DFT results

[r2SCAN+U] murdochite (PbCu₆O₈): energy lowering from the trial's own spin structure to the most stable one found, whether collinear or non-collinear = 0.0 meV per magnetic atom, energy lowering due to spin noncollinearity with the structure frozen = 0.0 meV per magnetic atom, energy lowering from the most stable collinear to a non-collinear spin structure = 0.0 meV per magnetic atom, stabilisation energy of non-coplanar magnetic order with respect to the lowest-energy planar or collinear order = 0.0 meV per magnetic atom, energy of the FM state above the lowest magnetic order (collinear or noncollinear) = 52 meV per magnetic atom, net magnetization μ₀M with unconstrained spin directions = 0.00 T